Simulation summary

We ran BEEF-vdW on monoclinic VNaOCl4 (#5) and found that its lowest ω_opt(Γ) (< 0 if imaginary) is 57.42 cm⁻¹.

When monoclinic C28H22O2S4 (#14) (pressure: 4 GPa) is calculated with LDA, the theoretical band gap is 0.84 eV.

We ran r2SCAN on CoCr2SeS3 (Imm2) (at 600 K) and found that its median mean free path of heat carriers is 75 nm, its median speed of heat-carrying phonons is 3.1 km/s and its median relaxation time τ of the heat carriers is 20 ps.

When orthorhombic Al6NiFe5 (010) (#65) (6.0 Å thick) is calculated with PBEsol, the mean nearest-neighbour (NN) spacing is 2.436 angstrom, the slab thickness between the outermost nuclei is 4.333 angstrom and the shortest nearest-neighbor distance is 2.403 angstrom.

When trigonal SnF2 (#164) is calculated with r²SCAN + SOC, the energy separation of the spin-split valence bands is 0.00 meV, the linear-in-k valence-band spin-splitting parameter is 0.00 eV Å, the conduction-electron spin splitting is 0.00 meV and the linear spin-splitting coefficient of the conduction band is 0.00 eV Å.

When the Pd(100)/Sb2Se3(100) interface is calculated with r²SCAN+rVV10 (remark: this method failed a lab check: work of separation), the work of separation (WoS) is 2.28 J/m2.

We ran PET-OMat-S (machine-learned potential) on rhombohedral La8As3NS3 (#166) and found that its atomic volume is 28.2 Å³/atom.

When orthorhombic AlZn2Sr3 (#62) is calculated with r2SCAN, the zinc 3d occupation number per atom is 10, the centre of gravity of the occupied Zn 3d states with respect to the Fermi energy is -7.28 eV, the aluminum 3p occupation number per atom is 3.6 and the centre of gravity of the occupied Al 3p states with respect to the Fermi energy is -1.69 eV.